Computed values

compound  symmetry  theory  calculated density [g/cc]  signed distance to the hull of all other phases (positive above) [meV/atom]  energy of cohesion [eV per atom]
CoMnO3  R-3  r2SCAN+rVV10  5.73  -10  5.19